Calculated properties

* Co2 Ni1 Ti1 in P4/mmm: AM05 (remark: without LO-TO splitting) highest Γ-point phonon frequency 304 cm-1
* Cu2 Sb2 Th1 in P-3m1, at the lattice parameters of Na2ThSb2: DFT (PBEsol) (remark: without LO-TO splitting) highest Γ-point phonon frequency 152 cm-1